formula, space group, case, method, remark, result, experimental value
Ba2RhAu3Sn4, "P-4m2, No. 115", -, DFT (r2SCAN), -, "ε″ (interband, 0.5 eV) 42; ε″ (interband, 0.75 eV) 37; ε″ (interband, 1 eV) 32; ε″ (interband, 1.25 eV) 33; ε″ (interband, 1.5 eV) 18; ε″ (interband, 2 eV) 13", -
Mg6CBi2, "Fm-3m, No. 225", -, hybrid DFT (HSE06), -, calculated band gap 0.00 eV, -
CsAg3TiSe4, "P-43m, No. 215", -, r2SCAN+rVV10 shifted to the HSE06 gap, -, coefficient of direct absorption for 589 nm light 0.00 per μm; η_max of an ideal 0.5 μm thick solar cell (direct transitions only) 3.6 %, -
MnTe, "F-43m, No. 216", "double counting: fixed, bands: pbesol, kelvin: 600", "PBEsol+DMFT at 600 K with a fixed double counting, paramagnetic", -, "charge gap of the paramagnetic DMFT solution 0.7 eV; maximum persistent local moment μ_loc (one Cartesian component, paramagnetic DMFT) 4.32 Bohr magnetons; largest instantaneous local magnetic moment along one axis from DMFT 4.38 Bohr magnetons", "MnTe (zincblende, F-43m): band gap = 3.2 eV (film, metastable, MBE-grown)"
Ag2Ga6Al, "R3, No. 146", -, DFT (r2SCAN), -, CIELAB lightness L* 93; CIE 1976 a* coordinate 0.00; b* value 0.00; chroma in the CIE L*a*b* colour space 0.00, -
Ag3P11, "Cm, No. 8", n-type conduction, HSE06 + spin-orbit coupling, -, "Seebeck coefficient (1e+18 cm⁻³ doping, 300 K) -556 μV K⁻¹; Seebeck coefficient (1e+19 cm⁻³ doping, 300 K) -359 μV K⁻¹; Seebeck coefficient (1e+20 cm⁻³ doping, 300 K) -177 μV K⁻¹; Seebeck coefficient (1e+21 cm⁻³ doping, 300 K) -48 μV K⁻¹", -
YAB (YAl3(BO3)4), R32, "(11-23) surface, ending in 2 O (out of 3 O) over B, Al (out of Al2BO), half a plane of O, half a plane of O, Al, half a plane of B, O (out of YO), half a plane of O and 3 O, from the bulk band edges", DFT (r2SCAN), -, surface electron affinity 1.62 eV, -
Sc2PC, "R-3m, No. 166", -, DFT (r2SCAN), -, atomic volume 15.6 A^3/atom, -
MnNbO3F, "P2_1/m, No. 11", -, hybrid DFT (HSE06), -, calculated band gap 3.74 eV, -
Li3Cd2IrO6, "C2/m, No. 12", -, DFT (r2SCAN), -, shortest Ir–O bond length 1.98 Å; shortest Li–O bond length 2.00 Å; shortest Cd–O bond length 2.31 Å, -
NiRh6Ir2, P-1, -, DFT (r2SCAN), -, second-order elastic constant C45 0.3 GPa; second-order elastic constant C46 -11.9 GPa; second-order elastic constant C56 -1.2 GPa, -
Co2(CO3)Cl2, P21/m, -, r2SCAN+U+rVV10, -, me* 38.00 mₑ, -
Ag3SbS3, P21/c, -, r2SCAN + spin-orbit coupling, -, undoped Seebeck coefficient at 900 K -482 μV K⁻¹, -
SrAgPd2Ga, "I-4m2, No. 119", -, PET-OMAD-S (machine-learned potential), -, lowest ω_opt(Γ) (< 0 if imaginary) 56.04 cm⁻¹, -
Ba2CuGa7, "P-4m2, No. 115", -, DFT (r2SCAN), -, "ε″ (interband, 3 eV) 18; ε″ (interband, 5 eV) 6.5", -
La2MgZnSe5, "Cmc2_1, No. 36", -, DFT (r2SCAN), signs depend on the cell's orientation, piezoelectric tensor component e15 0.03 C/m2; piezoelectric tensor component e24 0.12 C/m2; piezoelectric tensor component e31 0.08 C/m2; piezoelectric tensor component e32 0.35 C/m2; piezoelectric tensor component e33 0.09 C/m2, -